[r2SCAN] Mo2FeB2 (P4/mbm): states at the Fermi level per eV per atom of its element (Mo 4d) = 0.59, states at the Fermi level per eV per atom of its element (Fe 3d) = 0.50, states at the Fermi level per eV per atom of its element (B 2p) = 0.082
[r2SCAN] rhombohedral Mg4PdAg2In (R-3m, #166): states at the Fermi level per eV per atom of its element (Pd 4d) = 0.12, states at the Fermi level per eV per atom of its element (Ag 4d) = 0.032, states at the Fermi level per eV per atom of its element (In 5s) = 0.068, states at the Fermi level per eV per atom of its element (In 5p) = 0.52
[r2SCAN] tetragonal Rh2PdIn3 (P4/mmm, #123): states at the Fermi level per eV per atom of its element (Rh 4d) = 0.61, states at the Fermi level per eV per atom of its element (Pd 4d) = 0.24, states at the Fermi level per eV per atom of its element (In 5s) = 0.035, states at the Fermi level per eV per atom of its element (In 5p) = 0.24
[r2SCAN] trigonal CrMnInC (P-3m1, #164): states at the Fermi level per eV per atom of its element (Cr 3d) = 0.21, states at the Fermi level per eV per atom of its element (Mn 3d) = 0.71, states at the Fermi level per eV per atom of its element (In 5s) = 0.021, states at the Fermi level per eV per atom of its element (In 5p) = 0.14, states at the Fermi level per eV per atom of its element (C 2p) = 0.040
[r2SCAN] ZrCu (Pnma): states at the Fermi level per eV per atom of its element (Zr 4d) = 0.83, states at the Fermi level per eV per atom of its element (Cu 3d) = 0.12
[r2SCAN] orthorhombic TiZn (Pmma, #51): states at the Fermi level per eV per atom of its element (Ti 3d) = 0.89, states at the Fermi level per eV per atom of its element (Zn 3d) = 0.017
[r2SCAN] monoclinic NiPdSi2 (P2_1/m, #11): states at the Fermi level per eV per atom of its element (Ni 3d) = 0.42, states at the Fermi level per eV per atom of its element (Pd 4d) = 0.14, states at the Fermi level per eV per atom of its element (Si 3p) = 0.25
[r²SCAN+rVV10] monoclinic Li2CePaTe4 (P2/m, #10): states at the Fermi level per eV per atom of its element (Ce 5d) = 0.38, states at the Fermi level per eV per atom of its element (Ce 4f) = 0.20, states at the Fermi level per eV per atom of its element (Pa 6d) = 0.40, states at the Fermi level per eV per atom of its element (Pa 5f) = 1.69, states at the Fermi level per eV per atom of its element (Te 5s) = 0.004, states at the Fermi level per eV per atom of its element (Te 5p) = 0.045
[r2SCAN] BaPtGa4 (Pmma): states at the Fermi level per eV per atom of its element (Ba 5d) = 0.23, states at the Fermi level per eV per atom of its element (Pt 5d) = 0.17, states at the Fermi level per eV per atom of its element (Ga 4s) = 0.074, states at the Fermi level per eV per atom of its element (Ga 4p) = 0.21
[r2SCAN] Ag2InAl2 (P4/mbm): states at the Fermi level per eV per atom of its element (Ag 4d) = 0.050, states at the Fermi level per eV per atom of its element (In 5s) = 0.11, states at the Fermi level per eV per atom of its element (In 5p) = 0.32, states at the Fermi level per eV per atom of its element (Al 3p) = 0.26
[r2SCAN] orthorhombic Ca5Ga6 (Cmmm, #65): states at the Fermi level per eV per atom of its element (Ca 3d) = 0.42, states at the Fermi level per eV per atom of its element (Ga 4s) = 0.014, states at the Fermi level per eV per atom of its element (Ga 4p) = 0.63
[r2SCAN] NiPd2Pt3 (C2/c): states at the Fermi level per eV per atom of its element (Ni 3d) = 0.85, states at the Fermi level per eV per atom of its element (Pd 4d) = 0.93, states at the Fermi level per eV per atom of its element (Pt 5d) = 1.11
[r2SCAN] monoclinic Ba2AgZn3 (Cm, #8): states at the Fermi level per eV per atom of its element (Ba 5d) = 1.19, states at the Fermi level per eV per atom of its element (Ag 4d) = 0.040, states at the Fermi level per eV per atom of its element (Zn 3d) = 0.007
[r2SCAN] monoclinic SrCa6Rh (C2/c, #15): states at the Fermi level per eV per atom of its element (Sr 4d) = 0.94, states at the Fermi level per eV per atom of its element (Ca 3d) = 0.45, states at the Fermi level per eV per atom of its element (Rh 4d) = 0.087
[r2SCAN] orthorhombic Pd3As2 (Ibam, #72): states at the Fermi level per eV per atom of its element (Pd 4d) = 0.25, states at the Fermi level per eV per atom of its element (As 4s) = 0.036, states at the Fermi level per eV per atom of its element (As 4p) = 0.47
[r2SCAN] Zr6MoCo5 (Cmmm): states at the Fermi level per eV per atom of its element (Zr 4d) = 0.63, states at the Fermi level per eV per atom of its element (Mo 4d) = 0.52, states at the Fermi level per eV per atom of its element (Co 3d) = 0.26
[r2SCAN] tetragonal Pd9PtCu2 (P4/mmm, #123): states at the Fermi level per eV per atom of its element (Pd 4d) = 1.39, states at the Fermi level per eV per atom of its element (Pt 5d) = 1.82, states at the Fermi level per eV per atom of its element (Cu 3d) = 0.28
[r2SCAN] orthorhombic La2YPd2AgIn3 (Amm2, #38): states at the Fermi level per eV per atom of its element (La 5d) = 0.77, states at the Fermi level per eV per atom of its element (La 4f) = 0.094, states at the Fermi level per eV per atom of its element (Y 4d) = 0.70, states at the Fermi level per eV per atom of its element (Pd 4d) = 0.13, states at the Fermi level per eV per atom of its element (Ag 4d) = 0.053, states at the Fermi level per eV per atom of its element (In 5s) = 0.033
[r²SCAN+rVV10] rhombohedral LaYAs2 (R-3m, #166): states at the Fermi level per eV per atom of its element (La 5d) = 0.059, states at the Fermi level per eV per atom of its element (La 4f) = 0.017, states at the Fermi level per eV per atom of its element (Y 4d) = 0.049, states at the Fermi level per eV per atom of its element (As 4s) = 0.00, states at the Fermi level per eV per atom of its element (As 4p) = 0.057
[r2SCAN] orthorhombic Ni2Al2Si (Pmmn, #59): states at the Fermi level per eV per atom of its element (Ni 3d) = 0.30, states at the Fermi level per eV per atom of its element (Al 3p) = 0.21, states at the Fermi level per eV per atom of its element (Si 3p) = 0.25
[r2SCAN] hexagonal YZrNi2P2 (P6_3/mmc, #194): states at the Fermi level per eV per atom of its element (Y 4d) = 0.26, states at the Fermi level per eV per atom of its element (Zr 4d) = 0.51, states at the Fermi level per eV per atom of its element (Ni 3d) = 0.27, states at the Fermi level per eV per atom of its element (P 3p) = 0.094
[r2SCAN] hexagonal Ti4AuSiN2 (P-6m2, #187): states at the Fermi level per eV per atom of its element (Ti 3d) = 0.60, states at the Fermi level per eV per atom of its element (Au 5d) = 0.16, states at the Fermi level per eV per atom of its element (Si 3p) = 0.18, states at the Fermi level per eV per atom of its element (N 2p) = 0.044
[r2SCAN] hexagonal BiTi4N2S (P-6m2, #187): states at the Fermi level per eV per atom of its element (Bi 6s) = 0.013, states at the Fermi level per eV per atom of its element (Bi 6p) = 0.37, states at the Fermi level per eV per atom of its element (Ti 3d) = 0.75, states at the Fermi level per eV per atom of its element (N 2p) = 0.054, states at the Fermi level per eV per atom of its element (S 3p) = 0.074
[r2SCAN] orthorhombic Y5FeAu2 (Pbam, #55): states at the Fermi level per eV per atom of its element (Y 4d) = 0.95, states at the Fermi level per eV per atom of its element (Fe 3d) = 0.36, states at the Fermi level per eV per atom of its element (Au 5d) = 0.051